First-principles data

compound; space group; case; measured; theory; remark; result
Ba4Nb1.75Ta0.25O9; P63/m, #176; random solid solution; -; hybrid DFT (HSE06); -; "calculated energy gap including spin-orbit interaction 5.18 eV; calculated band gap bowing parameter 0.20 eV"
AuO40Sc15Se8; P1, #1; -; -; hybrid DFT (HSE06); -; calculated energy gap including spin-orbit interaction 3.79 eV
Ba2Au6GaBi; C2/m; -; -; DFT (r2SCAN); -; calculated energy gap including spin-orbit interaction 0.00 eV
Li2CeSbSe4; I-4m2; -; -; DFT (r2SCAN); -; calculated energy gap including spin-orbit interaction 0.00 eV
SnTe3; P4/nmm, #129; -; -; hybrid DFT (HSE06); -; calculated energy gap including spin-orbit interaction 0.00 eV
europium thioaluminate; Cccm, #66; -; -; hybrid DFT (HSE06); -; calculated energy gap including spin-orbit interaction 2.91 eV
O6OsPb2Tl2; C2/m, #12; -; -; DFT (r2SCAN); -; calculated energy gap including spin-orbit interaction 0.00 eV
HgSe0.238Te0.762; P3221, #154; random solid solution; -; hybrid DFT (HSE06); -; "calculated energy gap including spin-orbit interaction 1.02 eV; calculated minimum direct energy gap 1.24 eV; calculated band gap bowing parameter 0.11 eV"
Cs8I8MoO48Sn7; C2, #5; -; -; DFT (r2SCAN); -; calculated energy gap including spin-orbit interaction 2.55 eV
Au3Ge4MgSr2; P-4m2, #115; -; -; DFT (r2SCAN); -; calculated energy gap including spin-orbit interaction 0.00 eV
Ba0.492Ca0.508O; Fm-3m, #225; random solid solution; -; hybrid DFT (HSE06); -; calculated energy gap including spin-orbit interaction 3.87 eV
CI2Zr2; P-3m1, #164; -; -; hybrid DFT (HSE06); -; calculated energy gap including spin-orbit interaction 0.00 eV
1T-titanium(IV) sulfide; -; -; optical gap = 0.7 eV (C6 (CdI2 type), 298 K, near-stoichiometric, slightly Ti-rich); hybrid DFT (HSE06); -; calculated energy gap including spin-orbit interaction 0.59 eV
Ca6RhSb2; P-62m, #189; -; -; r2SCAN+rVV10; -; calculated energy gap including spin-orbit interaction 0.00 eV
Sc2Ir3Al9; C2/c; -; -; DFT (r2SCAN); -; calculated energy gap including spin-orbit interaction 0.00 eV
delta-tantalum mononitride; Fm-3m, #225; -; band gap = 0 eV (NaCl type, a metal, no gap); hybrid DFT (HSE06); -; calculated energy gap including spin-orbit interaction 0.00 eV
Al7Au4Y3; C2/m, #12; -; -; DFT (r2SCAN); -; calculated energy gap including spin-orbit interaction 0.00 eV
Au8S16Sc7Y; R-3m, #166; -; -; r2SCANh; -; "calculated energy gap including spin-orbit interaction 2.00 eV; crystallographic density Dx 5.57 g/cm3; formation energy ΔEcp relative to the most competing phases 33 meV per atom"
CuPaPtSi2; I-4m2, #119; -; -; DFT (r2SCAN); -; calculated energy gap including spin-orbit interaction 0.00 eV
Hf8Al; I4/mmm; -; -; DFT (r2SCAN); -; calculated energy gap including spin-orbit interaction 0.00 eV
GaPtY2; P4/mmm, #123; -; -; DFT (r2SCAN); -; calculated energy gap including spin-orbit interaction 0.00 eV
CoIrMg2P2; Ibam, #72; -; -; DFT (r2SCAN); -; calculated energy gap including spin-orbit interaction 0.00 eV
Ga0.967B0.033P; P63mc; random alloy; -; hybrid DFT (HSE06); -; calculated energy gap including spin-orbit interaction 2.14 eV
Ca11O24Re4; I41, #80; -; -; DFT (r2SCAN); -; calculated energy gap including spin-orbit interaction 0.00 eV
Ag3AuBa6; P21/m, #11; -; -; DFT (r2SCAN); -; calculated energy gap including spin-orbit interaction 0.00 eV
GaMgPtZr; F-43m, #216; -; -; DFT (r2SCAN); -; calculated energy gap including spin-orbit interaction 0.00 eV
Ir3Mn; Pmm2, #25; -; -; DFT (r2SCAN); -; calculated energy gap including spin-orbit interaction 0.00 eV
Lu1.8Sc0.2Si2O7; C2/m, #12; random solid solution; -; hybrid DFT (HSE06); -; "calculated energy gap including spin-orbit interaction 6.49 eV; calculated band gap bowing parameter -0.04 eV; SOC-corrected bandgap bowing parameter 0.06 eV"
CDy3Pb; Pm-3m, #221; -; -; DFT (r2SCAN); 4f levels left out; calculated energy gap including spin-orbit interaction 0.00 eV
Ta4FeSi3; I4/mcm; -; -; DFT (r2SCAN); -; calculated energy gap including spin-orbit interaction 0.00 eV
BaPdAuGa2; P4/nmm; -; -; DFT (r2SCAN); -; calculated energy gap including spin-orbit interaction 0.00 eV
AlH8Li2Pu; P-1, #2; -; -; DFT (r2SCAN); -; calculated energy gap including spin-orbit interaction 0.00 eV